DFT results

Mg3ZnTe4 (Pmn21) was studied in r2SCAN+rVV10, where its total magnetic moment equals 0.00 μB/formula unit.

Within r2SCAN+rVV10, antifluorite Li2S (Fm-3m) is found to have a total magnetic moment of 0.00 μB/formula unit.

B2Ni7Yb3 (P63/mmc) was studied in r²SCAN, where its total magnetic moment equals 0.00 μB/formula unit.

Al4Co3 (R3m) was studied in HSE06 (remark: another spin order may be lower), where its total magnetic moment equals 4.82 μB/formula unit.

Within rev-vdW-DF2, Bi2Rh3Y (P6/mmm) is found to have a total magnetic moment of 0.00 μB/formula unit.

BaCoGa3 (Pm-3m) was studied in r²SCAN, where its total magnetic moment equals 0.00 μB/formula unit.

orthorhombic MnO3Tb was studied in revPBE+D3 (remark: in its own antiferromagnetic order; 4f moments left out), where its total magnetic moment equals 0.00 μB/formula unit.

Within r²SCAN, Ga11NO15 (P1) is found to have a total magnetic moment of 0.00 μB/formula unit.